DFT results

compound & space group & case & theory & result \\
\hline
MgSrBaS$_{3}$ & Pnma & at a temperature of 600 K & r2SCAN+rVV10 & median mean free path (MFP) of heat-conducting phonons 15 nm; median group velocity v$_{g}$ of the heat carriers 2.5 km s⁻¹; median τ$_{ph}$ (heat carriers) 6.0 ps \\
RuEu$_{2}$LiO$_{6}$ & P2$_{1}$/c & 151Eu Mössbauer effect & r²SCAN & europium isomer shift referenced to EuF$_{3}$ 0.3 mm/s \\
Pt2Mg3In & Pn-3m & - & PBEsol & compression modulus 84 GPa \\
IrNi$_{4}$Ca & Cmmm & - & r²SCAN & volume 14.1 A^3/atom \\
Ag$_{4}$Sb$_{3}$AsSe$_{4}$ & Pm & - & PBEsol & N(E) within ~0.4 eV of E$_{F}$ 0.131 states/eV per atom; E$_{mix}$ (ref. AgSbSe and AgAsSe, both Pnma) -0.716 meV/atom \\
MgO & Fm$\bar{3}$m & sodium incorporated on the magnesium sublattice complexed with titanium incorporated on the magnesium sublattice & HSE06 & magnetic moment (q = +1) 0 μ_B; magnetic moment (q = 0) 1 μ_B; magnetic moment (q = -1) 2 μ_B \\
BaBON & P2$_{1}$/c & - & r²SCAN & bulk-to-shear modulus ratio 2.29; longitudinal wave speed c$_{L}$ 4.88 km s⁻¹; transverse wave speed c$_{T}$ 2.56 km s⁻¹; average sound speed v$_{avg}$ 2.86 km s⁻¹; Debye characteristic temperature 346 K; minimum lattice thermal conductivity 0.92 W m-1 K-1 \\
c-Zr$_{3}$N$_{4}$ & I$\bar{4}$3d & interstitial zirconium & HSE06 & (4+/2+) charge transition level above the VBM 0.95 eV; (4+/2+) charge transition level below the CBM 0.61 eV; (2+/+) charge transition level above the VBM 1.55 eV; (2+/+) charge transition level below the CBM 0.01 eV; (+/0) charge transition level above the VBM 1.56 eV; (+/0) charge transition level below the CBM 0.00 eV \\